First-principles data

Hf1 Mn1 O3 [R-3], keeping the MnPtO3 lattice by mBEEF => largest spin moment on one atom 4.519 μB
Ag1 O3 Ta1 [R-3c] by r²SCAN => calculated least direct gap 2.39 eV, calculated band gap with spin-orbit coupling 2.25 eV
Li4 O5 Se1 [C2/c], electrons in the conduction band by r2SCAN+SOC => Seebeck coefficient at 600 K (doping 1e+18 per cm³) -550 μV/K, Seebeck coefficient at 600 K (doping 1e+19 per cm³) -354 μV/K, Seebeck coefficient at 600 K (doping 1e+20 per cm³) -170 μV/K, Seebeck coefficient at 600 K (doping 1e+21 per cm³) -49 μV/K
Ba1 Cl6 Rb1 Y1 [P-31c] by r2SCAN+rVV10 => field gradient Vzz (Rb) 2.04 ×10²¹ V/m², field gradient's asymmetry (Rb) 0.00, quadrupole coupling size (Rb) 6.59 MHz, highest NQR line (Rb) 3.29 MHz, field gradient Vzz (Ba) 6.83 ×10²¹ V/m², field gradient's asymmetry (Ba) 0.00